Simulation summary

| crystal | space group | theory | result | experiment |
|---|---|---|---|---|
| Mo3Al4B2 | P2/c, no. 13 | PET-OMat, harmonic, on a structure that the potential relaxed and DFT didn't | edge ratio ν_high/ν_low of the lowest-lying vibrational band gap predicted by an ML potential (1 for a gapless spectrum) 1; zero-point energy from a machine-learned potential 58.5 meV/atom; S_vib (298 K, MLIP) 180.9 J/(mol K) | - |
| cubic Y2O3 | Ia-3, no. 206 | DFT (r2SCAN) | vibrational entropy at 50 K 4.5 J/(mol K); vibrational entropy at 100 K 20.5 J/(mol K); vibrational entropy at 200 K 62.0 J/(mol K); vibrational entropy at 298 K 98.5 J/(mol K); vibrational entropy at 600 K 176.0 J/(mol K); vibrational entropy at 1000 K 237.5 J/(mol K) | standard entropy = 99 J/(mol K) (cubic, 298 K) |